Computed values

Formula; Space group; Functional; Result
C16H10AgF6N4O2Sb; #2; r2SCAN+rVV10 shifted to the HSE06 gap; "zero-frequency electronic refractive index 1.73; high-frequency dielectric constant 3.00; n at 589 nm 1.79; long-wavelength birefringence 0.388; birefringence Δn at 589 nm 0.451; Abbe number 18"
InBi3Se6; #160; r2SCAN+rVV10 shifted to the HSE06 gap; "zero-frequency electronic refractive index 3.84; high-frequency dielectric constant 14.8; n at 589 nm 5.13; long-wavelength birefringence 0.092; birefringence Δn at 589 nm 1.064; energy at which direct absorption first reaches 1 per micrometre 1.47 eV"